DFT results

| compound | space group | case | theory | remark | result |
|---|---|---|---|---|---|
| SnAlPd2Sr | P4/nmm | - | DFT (r2SCAN) | - | absorptive part of the interband relative permittivity at 0.5 eV 93; absorptive part of the interband relative permittivity at 0.75 eV 46; absorptive part of the interband relative permittivity at 1 eV 24; absorptive part of the interband relative permittivity at 1.25 eV 17; absorptive part of the interband relative permittivity at 1.5 eV 12; absorptive part of the interband relative permittivity at 2 eV 7.0 |
| Rb2EuC2O6 | R-3m | - | r²SCAN shifted to the HSE06 gap | - | long-wavelength refractive index 1.63; high-frequency dielectric constant ε∞ 2.66; index of refraction at 589 nm 1.66; long-wavelength refractive-index anisotropy 0.134; double refraction for 589 nm light 0.146; Abbe number 22 |
| Cr3Si4O12 | P1 | - | r²SCAN+U+rVV10 | - | rigidity modulus 28 GPa; Young's modulus 73 GPa |
| α-Zn3(PO4)2 | C2/c | at 300 K | DFT (r2SCAN) | - | a-axis lattice thermal conductivity 2.6 W m⁻¹ K⁻¹; lattice thermal conductivity along [010] 2.6 W m⁻¹ K⁻¹; κL along c 1.8 W m⁻¹ K⁻¹ |
| Pb4O8BP | P2_1/c | N_{O}, reduced coordinates (0.21, 0.72, 0.16), position 4e | r²SCAN with HSE06 band edges | further charges may be stable | ZPL energy for electron capture by the +3 charge state 2.61 eV; Franck–Condon shift for electron capture at charge +3 1.18 eV; average vibrational quantum for electron capture by a centre of charge +3 76 meV; configuration-coordinate crossing-point barrier for electron capture by the +3 charge state 0.43 eV; luminescence peak if a centre of charge +3 captures an electron radiatively 1.43 eV; emission FWHM at room temperature for electron capture in charge state +3 0.74 eV |
| Mg2Ge3O8 | P6_3mc | neutral Li_{i}, 26 atoms per supercell, pure elements as reference | hybrid DFT (HSE06) | doubtful: it includes the strain energy of another functional's geometry | defect formation enthalpy ΔHf 0.16 eV |
| Ta2Mn4O9 | P-3c1 | T = 300 K | r²SCAN+U | - | a-axis lattice thermal conductivity 3.8 W m⁻¹ K⁻¹; lattice thermal conductivity along [010] 3.8 W m⁻¹ K⁻¹; κL along c 4.8 W m⁻¹ K⁻¹ |
| elemental silicon | - | Gd_{Si} | r²SCAN with HSE06 band edges | - | ZPL energy for hole capture by the -1 charge state 0.81 eV; dFC (hole capture, initial charge state -1) 0.23 eV; average phonon energy for hole capture in charge state -1 25 meV; lower bound on the HR factor for hole capture at charge -1 9.0; Eem (radiative h⁺ capture, initial charge -1) 0.59 eV |
| RhLaN | P4_2/mmc | - | DFT (r2SCAN) | - | bulk modulus B 142 GPa |
| UMg2K3S6 | C2/m | - | DFT (r2SCAN) | - | average Bader charge of K 0.80 e; average Bader charge of Mg 1.71 e; average Bader charge of U 2.22 e; average Bader charge of S -1.34 e |
| Mo2SSeTe2 | R3m | +1.2% biaxial strain in the (0001) plane | DFT (LDA) | - | E_strained − E_unstrained 3.827 meV per atom; mean biaxial stress (tension positive) 2.385 GPa |
| AlV2B6 | P6/mmm | - | DFT (r2SCAN) | - | colour parameter L* 78; a* 2; colour coordinate b* 1; chroma in the CIE L*a*b* colour space 2 |
| tellurium(VI) oxide | R-3c | O_{i} | r²SCAN with HSE06 band edges | - | Franck–Condon shift for electron capture at charge +2 1.04 eV; average vibrational quantum for electron capture by a centre of charge +2 54 meV; S (Huang–Rhys, lower bound) for e⁻ capture at q = +2 19.2 |
| NaKSe5 | Cm | - | hybrid DFT (HSE06) | - | calculated band gap Eg 1.21 eV |
| AlNiCo3Si3 | P1 | (110) facet, spin-unpolarized | DFT (r2SCAN) | - | γ_surf 2.12 J/m^2 |
| Zr2Pt2GeSi | R3m | - | DFT (PBEsol) | - | bulk modulus B 164 GPa |
| HfBi2PbO6 | R3 | - | hybrid DFT (HSE06) | - | frequency of the lowest Γ-point optical mode (negative values denote imaginary frequencies) 65.75 cm-1 |
| TaHfSi | I4/mmm | - | DFT (r2SCAN) | - | N(EF) including spin-orbit coupling 0.40 per eV per atom; E_coh with spin-orbit coupling 6.77 eV per atom |
| AgUO6As | P-1 | - | DFT (r2SCAN) | - | average atomic basin volume of silver from Bader analysis 20.5 Å3; average atomic basin volume of uranium from Bader analysis 15.0 Å3; average atomic basin volume of arsenic from Bader analysis 7.9 Å3; average atomic basin volume of oxygen from Bader analysis 16.6 Å3 |
| P6_3/mmc Ti2InN(0001)/Fm-3m Rb2O(111) interface | - | - | r²SCAN+rVV10 | - | minimum interfacial distance 3.89 Å; potential step due to the interface dipole 3.28 eV |
| Hg6BaK | P-6m2 | - | DFT (r2SCAN) | - | average atomic basin volume of potassium from Bader analysis 20.5 Å3; average atomic basin volume of barium from Bader analysis 27.9 Å3; average atomic basin volume of mercury from Bader analysis 32.0 Å3 |
| BaPd2As2 | P21/m | - | DFT (r2SCAN) | - | unscreened intraband plasma energy 4.05 eV; lowest principal unscreened plasma frequency 1.52 eV; lowest volume plasmon energy Ep 12.59 eV; −Re(ε)/Im(ε) at a wavelength of 633 nm 0.63; total solar absorptance of an opaque surface 42 %; T_lum (film thickness 10 nm) 55 % |
| LiBaCuF6 | P312 | - | DFT (r2SCAN) | - | electron effective mass m* 31.00 m_e |
| Ag3SbF12 | P-1 | - | DFT (r2SCAN) | may be too low, without LO-TO splitting | max. phonon frequency 676 cm-1 |